Computed values

Tl2HgSnSe4 [I-42m], (110) surface by r2SCAN+rVV10 (remark: may be polar) => surface energy γ 0.65 J m-2
CaCu₄Ga [P6̄m2, No. 187] by r2SCAN meta-GGA (remark: metallic, and in good metals electrons carry most of the heat) => κe (Wiedemann–Franz, 300 K) 84 W/m·K, B/G ratio 2.33, longitudinal acoustic velocity 4.87 km s⁻¹, S-wave velocity VS 2.55 km s⁻¹, average speed of sound 2.85 km s⁻¹, Debye characteristic temperature 342 K, amorphous limit of the lattice thermal conductivity 0.90 W/m·K
BaMgBiH [P4/nmm, No. 129] by HSE06 hybrid DFT => electron band mass 0.32 m_0
hexagonal TaSi₂, (112̄1)-oriented surface by r2SCAN meta-GGA => work function Φ 4.40 eV; vs measured: TaSi2 (P6222): work function = 4.71 eV (298 K)
Ba3SrSn12 [Pmm2] by r2SCAN meta-GGA => electric field gradient (EFG) Vzz at strontium nuclei 1.84 ×10²¹ V/m², EFG asymmetry parameter η at the Sr site 0.36, magnitude of the Sr quadrupole coupling constant 13.6 MHz, max. NQR freq. (Sr) 2.24 MHz
I-42d SiO2(100) on F-43m CdSe(110) by r2SCAN+rVV10 => shortest nearest-neighbour distance across the interface 1.83 Å
Ca3Mg2Al [Cmmm] by r2SCAN meta-GGA => plasma energy 3.99 eV, square root of the mean-square Fermi velocity 5.33 ×10⁵ m/s, figure of merit ρ0λ 17.8 ×10⁻¹⁶ Ω m², ωp,min 3.80 eV, ħω_p (max) 4.13 eV, resistivity scaling figure of merit ρλ for the best axis 16.7 ×10⁻¹⁶ Ω m²
SrPd₂SnSi [P4/nmm, No. 129] by r2SCAN meta-GGA => calculated electronic band gap Eg with SOC included 0.00 eV
ScRu/In₂AsP(110) interface by r2SCAN meta-GGA => areal energy density of the interface -0.62 J m-2
BiSbO₄ [P1, No. 1] by PBEsol+D3 (remark: doubtful: it includes the strain energy of another functional's geometry) => mixing energy relative to BiO₂ and SbO₂ in the C2/c structure -4.096 meV/atom
Ca3Al2As4 [Pnnm], at 300 K by r2SCAN meta-GGA => median heat-carrier MFP 24 nm, median velocity of the phonons responsible for heat conduction 2.5 km s⁻¹, median heat-carrier lifetime 9.8 ps
HfTi₂Sn [Cmcm, No. 63] by r2SCAN meta-GGA => per-atom electron population of the occupied Hf(5d) states 3.1, occupied Hf 5d band center relative to the Fermi level -1.78 eV, per-atom electron population of the occupied Ti(3d) states 2.9, occupied Ti 3d band center relative to the Fermi level -1.29 eV, per-atom electron population of the occupied Sn(5s) states 1.3, occupied Sn 5s band center relative to the Fermi level -8.12 eV
RhSbO₄ [I4₁md, No. 109] by r2SCAN meta-GGA => highest polar longitudinal optical phonon frequency 772 1/cm
Ba2Al2Bi3 [C2/m] by r2SCAN+rVV10 => per-atom electron population of the occupied Ba(5p) states 6.0, occupied Ba 5p band center relative to the Fermi level -14.15 eV, per-atom electron population of the occupied Al(3p) states 1.9, per-atom electron population of the occupied Bi(6s) states 1.7, occupied Bi 6s band center relative to the Fermi level -10.97 eV, per-atom electron population of the occupied Bi(6p) states 4.0
ordered InAs₀.₅P₀.₅ [P4̄m2, No. 115], neutral V_In center, In-rich growth conditions by r2SCAN+rVV10 => unrelaxed E_form 4.72 eV
Li₄Mn₃Cl₁₀ [Cm, No. 8] by r2SCAN+U+rVV10 (remark: the magnetic order is undecided) => largest site-resolved magnetic moment 4.47 μB, Js 0.08 T, energy of the lowest non-ferromagnetic order relative to the ferromagnetic state -1 meV per magnetic atom
Nb2AsP [Cm] by BLYP (remark: doubtful: it includes the strain energy of another functional's geometry) => formation energy from the elements -0.66 eV per atom
CdSe/ZnMgTe (31.25% Zn) heterostructure (substrate: ZnTe(110)) by HSE06 + spin-orbit coupling => conduction-band edge of Zn₀.₃₁₂₅Mg₀.₆₈₇₅Te above that of CdSe 1.55 eV, valence-band edge of CdSe above that of Zn₀.₃₁₂₅Mg₀.₆₈₇₅Te -0.474 eV, calculated energy gap of CdSe 1.38 eV, calculated energy gap of Zn₀.₃₁₂₅Mg₀.₆₈₇₅Te 2.46 eV
Rh2ZnAl [Fm-3m], +2% uniaxial strain along [001] by SOGGA11 => lowest zone-centre optic mode frequency (negative when imaginary) 166.2 1/cm
K₂LaAcO₄ [P2/m, No. 10] by r2SCAN meta-GGA => bulk modulus B 66 GPa
YPdCuSn [F4̄3m, No. 216] by r2SCAN meta-GGA => interband part of Im ε(ω) at a photon energy of 3 eV 8.8, interband part of Im ε(ω) at a photon energy of 5 eV 9.6
Mg₂RhIrO₆ [R3, No. 146], at T = 300 K by r2SCAN meta-GGA => third- to second-order force ratio F3/F2 in percent at classical thermal displacements 14, 4ph percentage of the scattering rate of heat-carrying modes 5, percentage contribution of tunneling to thermal conductivity 2
Y₂NiZn₇ [P4̄m2, No. 115] by r2SCAN meta-GGA (remark: metallic, and in good metals electrons carry most of the heat) => B/G ratio 4.85, longitudinal acoustic velocity 4.14 km s⁻¹, S-wave velocity VS 1.66 km s⁻¹, average speed of sound 1.88 km s⁻¹, Debye characteristic temperature 217 K, amorphous limit of the lattice thermal conductivity 0.62 W/m·K
La5Zr3N8 [R-3m] by r2SCAN meta-GGA => interband part of Im ε(ω) at a photon energy of 3 eV 4.3, interband part of Im ε(ω) at a photon energy of 5 eV 5.3
Ba2Au6InGa [C2/m] by r2SCAN meta-GGA => atomic volume 26.0 Å³/atom
Zn₄O(AsO₄)₂ [P2₁/c, No. 14], F_O center, at (0.49, 0.17, 0.01), Wyckoff 4e, for the growth condition that minimizes the defect's E_f by r2SCAN with HSE06 band edges (remark: further charges may be stable) => E_form at the VBM (q = +1) -2.14 eV
ScVAsSe₂ [P2₁/m, No. 11] by r2SCAN+rVV10 => volumetric mass density 5.02 g/cm³, energy above the convex hull of competing phases 235 meV/atom, cohesion energy 4.63 eV per atom
SiC(110) [F4̄3m] with an orthorhombic ScSi(111) overlayer by r2SCAN+rVV10 => shortest nearest-neighbour distance across the interface 2.17 Å, interface dipole potential -1.02 eV
VNi₁₅Ge₄ [P4/mmm, No. 123] by r2SCAN meta-GGA => reflectivity at 450 nm 60 %, reflectivity at 550 nm 67 %, reflectivity at 633 nm 69 %, reflectivity at 650 nm 70 %
ordered Hf₀.₅Zr₀.₅O₂ [Pc, No. 7], Al_Hf-La_Hf pair, ordered arrangement of the alloy atoms by r2SCAN meta-GGA (remark: the host may rearrange around Al_Hf–La_Hf(+2); the host may rearrange around Al_Hf–La_Hf(+1)) => double donor level (+2/+1) above Ev -0.24 eV
FeGa₃ [P4₂/mnm, No. 136] by r2SCAN + spin-orbit coupling (remark: The undoped crystal's own electrons and holes change the coefficient by 10 μV/K or more up to 10¹⁹ per cm³ at 600 K and up to 10²⁰ at 900 K, and the second set's often at heavier doping and lower temperature too. Those values, of which some even have their sign reversed, hang on the gap, and on giving electrons and holes the same relaxation time. HSE06 gives these bands a gap of 0.94 eV) => intrinsic a-axis conductivity per unit relaxation time (σa/τ) at T = 300 K 2.4e-05 ×10¹⁸ per Ω m s, intrinsic a-axis conductivity per unit relaxation time (σa/τ) at T = 600 K 0.023 ×10¹⁸ per Ω m s, intrinsic a-axis conductivity per unit relaxation time (σa/τ) at T = 900 K 0.28 ×10¹⁸ per Ω m s, undoped electrical conductivity over relaxation time along the c axis at 300 K 5.4e-05 ×10¹⁸ per Ω m s, undoped electrical conductivity over relaxation time along the c axis at 600 K 0.045 ×10¹⁸ per Ω m s, undoped electrical conductivity over relaxation time along the c axis at 900 K 0.52 ×10¹⁸ per Ω m s
PtVTe₂ [P2₁/c, No. 14] by r2SCAN+rVV10 => average Bader charge of Pt -0.86 e, average Bader charge of V 1.21 e, average Bader charge of Te -0.17 e